Formula, Symmetry, Theory, Result
Pb2BeS3, Immm, DFT (r2SCAN), volume of the conventional unit cell (Z = 2) 262.0 Å³
ordered HgS0.25Se0.75, R3m, PET-MAD-S 1.6 (machine-learned potential), unit-cell volume (hexagonal axes) 692.9 Å³; number of atoms in the cell 24
S4WZr, P-6m2, HSE06+D3(BJ), cell volume V (6 atoms) 111.2 Å³
Al3Ni2Ru, P4/mmm, r2SCAN+rVV10+SOC, cell volume V 73.52 Å³; number of atoms in the cell 6
Ge3SnTe4, Pmn21, r2SCAN+rVV10, volume of the conventional unit cell 456.6 Å³; number of formula units Z 2
LiLuMgAg, F-43m, DFT (r2SCAN), unit-cell volume 336.0 Å³; number of formula units Z 4
GeMoSb, Pmmn, DFT (r2SCAN), unit cell volume (Z = 2) 109.9 Å³; volume per atom 18.32 Å³
InN4ScY2, Cmmm, DFT (PBEsol), cell volume V (16 atoms) 210.9 Å³
dipotassium ditelluride, Pbam, DFT (r2SCAN), unit-cell volume (8 atoms) 288.7 Å³; volume per atom 36.08 Å³
Nb2Se5, Pm, r2SCAN+rVV10, unit-cell volume 1254 Å³; number of atoms in the cell 56
H6NaRuSc, F-43m, DFT (r2SCAN), volume of the unit cell 304.9 Å³; number of formula units Z 4
BC8 elemental silicon, -, DFT (PBE), unit cell volume (16 atoms) 295.4 Å³
AsIn3P2, I-4m2, PET-OMAD-S (machine-learned potential), cell volume 315.8 Å³; number of atoms in the cell 12
YSc4N5, C2/m, MACE-MPA-0 (machine-learned potential), unit-cell volume (20 atoms) 244.6 Å³
Be2CoSi, Fm-3m, DFT (r2SCAN), cell volume 145.1 Å³; number of formula units Z 4
Be2GaVN4, I-42m, DFT (r2SCAN), conventional cell volume 149.0 Å³; number of formula units Z 2
CoKO8S2, P-1, r2SCAN+U, cell volume 158.9 Å³; number of atoms in the cell 12
CoNiSn3, Pnnm, DFT (r2SCAN), cell volume V 369.6 Å³; number of atoms in the cell 20
calcium iodate, P21, BEEF-vdW, unit cell volume 342.5 Å³; number of atoms in the cell 18; volume per atom 19.03 Å³
hexagonal cupric selenide, -, r2SCAN+rVV10, unit cell volume 235.0 Å³; number of atoms in the cell 12; volume per atom 19.58 Å³
ordered Ge0.8Si0.2C, R3m, GFN1-xTB (tight binding), "unit cell volume (hexagonal axes, 30 atoms) 391.2 Å³; volume per atom 13.04 Å³"
CoNiSi4, R-3m, MACE-MPA-0 (machine-learned potential), volume of the conventional unit cell (hexagonal axes) 236.5 Å³; number of formula units Z 3
FeLiO6Si2, P21, r2SCAN+U, unit-cell volume (Z = 8) 2156 Å³
ordered Zn0.75Cd0.25Cl2, R-3m, PET-OMat-S+D3(BJ) (machine-learned potential), "conventional cell volume (hexagonal axes, 36 atoms) 802.8 Å³"